Computed values

When a Be_i center in YMg4Pd (space group Pmma) is calculated with DFT-r2SCAN, the E_b of one added Be atom is -1.06 eV, the effective volume of one added beryllium atom is 8.8 Å³ and the M_tot(host cell + one Be atom) − M_tot(host cell) is 0.00 μ_B.